L12 Co3Ti
functional: PBEsol+DMFT
largest long-lived d-shell local moment in the paramagnetic state: 0.374 Bohr magnetons
largest instantaneous d-shell magnetic moment: 1.617 Bohr magnetons

tetragonal MoMgSr2O6, p-type transport
functional: r2SCAN + spin-orbit coupling
S at carrier concentration 1e+18 cm⁻³ and T = 300 K: 742 μV/K
S at carrier concentration 1e+19 cm⁻³ and T = 300 K: 544 μV/K
S at carrier concentration 1e+20 cm⁻³ and T = 300 K: 346 μV/K
S at carrier concentration 1e+21 cm⁻³ and T = 300 K: 154 μV/K

CsCdBi [P4/nmm], +1.8% shear strain between [100] and [001]
functional: r2SCAN meta-GGA
minimum optical phonon frequency ω_min at the Γ point (imaginary modes negative): 13.72 cm^-1

MoSe2 [P-6m2]
functional: DD-PBE0
computed minimum direct band gap: 1.891 eV
observed: MoSe2 (2H, P63/mmc): smallest direct gap 1.6 eV

Sc2CF2 [R-3m]
functional: HSE06+D3
minimum optical phonon frequency ω_min at the Γ point (imaginary modes negative): 177.0 cm^-1

Ga5Cu2Ca [Immm]
functional: r2SCAN meta-GGA
remark: metallic, and in good metals electrons carry most of the heat
Pugh ratio (K/G): 1.84
speed of sound (longitudinal): 4.61 km s⁻¹
speed of sound (transverse waves): 2.59 km s⁻¹
Debye-averaged speed of sound: 2.88 km s⁻¹
Debye characteristic temperature: 333 K
κ_L,min: 0.82 W/m-K

ZnAuNb [Cmcm]
functional: MACE-MPA-0 (machine-learned potential)
remark: doubtful: it relaxed to a cell whose proportions differ from the given one's by over 8%
formation energy from the elements: 0.00 eV atom⁻¹

Fm-3m TiN (100) grown on I-42d AgGaSe2 (101)
functional: r2SCAN+rVV10
shortest distance across the interface: 2.69 Å
interface dipole Δ: -2.67 eV

NpCdRa2O6 [Fm-3m]
functional: r2SCAN meta-GGA
volume per atom: 16.4 A^3/atom

La3Ni2In3 [P-62m], double counting: fixed, bands: r2scan, kelvin: 600
functional: r2SCAN+DMFT at 600 K with a fixed double counting
spectral weight on magnetic ions normalised to the total at the poorer edge of the DMFT energy gap, assigned 0 if there is no gap or a broad band sets it: 0.00 %

α-quartz SiO2 [P3221], P on Si's site next to interstitial H
functional: r2SCAN meta-GGA
remark: the host may rearrange around P_Si–H_i(-2)
(0/2-) CTL above the VBM: 6.20 eV

β-U2N3
functional: r2SCAN meta-GGA
plasma frequency ω_p: 1.25 eV
root-mean-square Fermi velocity: 1.62 ×10⁵ m/s
ρλ: 53.8 ×10⁻¹⁶ Ω m²
smallest intraband plasma frequency: 1.17 eV
max. plasma freq.: 1.40 eV
ρλ product along the best axis: 44.1 ×10⁻¹⁶ Ω m²

La2SiO5(10-1) surface [C2/c], outermost layer a half layer of O, subsurface O, from the bulk band edges
functional: r2SCAN meta-GGA
surface EA: 1.00 eV

ThNI [P4/nmm], iodine-site oxygen
functional: HSE06 hybrid DFT
(1+/1-) CTL above the VBM: 1.17 eV
(1+/1-) CTL below the CBM: 2.55 eV

Sn2VTiO8 [Immm]
functional: HSE06 hybrid DFT
magnetic moment per atom: 0.08 μB per atom

Au2SbAsTe2 [P1]
functional: r2SCAN+rVV10
volume per atom: 26.3 A^3/atom

InTlF6 [P-31c]
functional: r2SCAN meta-GGA
electron effective mass in the ab plane: 0.52 m_e
electron m* (∥ c): 0.47 m_e

ZrTaFeAl3 [R3m]
functional: PET-OMat-S (machine-learned potential)
minimum optical phonon frequency ω_min at the Γ point (imaginary modes negative): 68.18 cm^-1

SnAg2K2Se4 [P2/c]
functional: r2SCAN meta-GGA
magnetic moment per atom: 0.00 μB per atom

monolayer HfSe2 on Pd(100)
functional: r2SCAN+rVV10 with HSE06 band edges
remark: this method failed a lab check: a barrier's change between two contacts, against spectra
Φ_Bn: 0.373 eV
Φ_Bp: 0.763 eV

LaSeCl(101) surface [Pnma], outermost layer Cl, subsurface La
functional: r2SCAN+rVV10
outward relaxation of surface Cl atoms relative to the slab center: 0.11 Å

LaZn2Ga [Amm2]
functional: r2SCAN meta-GGA
Re ε_r at 633 nm wavelength: -0.14
Im(ε) at 633 nm: 33

Ru4LaP12 [Im-3]
functional: HSE06+D3
unit cell dimension a: 7.940 Å
observed: a = 8.06 Å (filled skutterudite, high-pressure synthesis)

CuSc3O(101) surface [P4/mbm], outermost layer Sc, subsurface ScCuO
functional: r2SCAN meta-GGA
surface energy γ: 1.50 J/m²

LiBa2ScO4 [P4/mmm], (001) surface
functional: r2SCAN meta-GGA
surface energy γ: 0.99 J/m²

C12H9BrO [Cc]
functional: r2SCAN+rVV10
Br quadrupolar coupling magnitude: 552 MHz
max. NQR freq. (Br): 276 MHz

CuAuF6 [R-3]
functional: HSE06 hybrid DFT
computed band gap E_g: 0.42 eV

LaAl2CmO6 [Imm2]
functional: r2SCAN meta-GGA
electron effective mass: 6.20 m_e

LaSr2NaSe4 [P2/m]
functional: r2SCAN+rVV10
V_zz(Na): 0.078 ×10²¹ V/m²
EFG asymmetry parameter η at the Na site: 0.13
Na quadrupolar coupling magnitude: 0.196 MHz
max. NQR freq. (Na): 0.098 MHz
V_zz(La): -6.00 ×10²¹ V/m²
EFG asymmetry parameter η at the La site: 0.33

P4_2/mnm ZnF2 (101) grown on R-3 MgPSe3 (0001)
functional: r2SCAN+rVV10
work of separation (WoS): 0.26 J/m²
shortest distance across the interface: 2.90 Å
interface dipole Δ: 0.16 eV

Mn2Pd9In [P4/mmm]
functional: r2SCAN meta-GGA
Mn-3d N(E_F) per eV per Mn atom: 0.20
Pd-4d N(E_F) per eV per Pd atom: 0.75
In-5s N(E_F) per eV per In atom: 0.14
In-5p N(E_F) per eV per In atom: 0.19

Ag4F3 [Amm2]
functional: r2SCAN meta-GGA
volume-normalised absorption cross-section of a small spherical particle in water over 400–700 nm: 18 μm²/μm³
volume-normalised absorption cross-section of a small spherical particle in water over 700–1350 nm: 18 μm²/μm³